compound, symmetry, system, theory, Seebeck coefficient calculated with AMSET at 600 K and a hole concentration of 10¹⁹ cm⁻³ [μV K⁻¹], peak thermoelectric power factor (PF) for holes calculated with AMSET at 600 K [μW/(cm K²)], maximum p-type power factor along the best axis at 600 K from AMSET [μW/(cm K²)], "p-type power factor anisotropy at 600 K (AMSET, best-axis peak over worst-axis value at the same doping)", "dimensionless figure of merit at 600 K, optimized over hole concentration, for an assumed phonon thermal conductivity"
Ga₂SiTe, I4̄2d, "temperature: 600, bands: hse06, carriers: holes, doping: 19", "AMSET without the carriers' screening of phonons (r2SCAN's bands fitted to HSE06's, with spin-orbit coupling)", 331, 30.6, 31.7, 1.1, 0.93
ZnAl₂SnSb₄, I4̄2m, "temperature: 600, bands: hse06, carriers: holes, doping: 19", "AMSET without the carriers' screening of phonons (r2SCAN's bands fitted to HSE06's, with spin-orbit coupling)", 331, 41.7, 42.7, 1.1, 1.27